{"compound": "TiSSe", "space_group": "R3m, No. 160", "method": "PBE+D3(BJ)", "conventional cell volume (hexagonal axes) [Å³]": 175.0, "number of formula units Z": 3}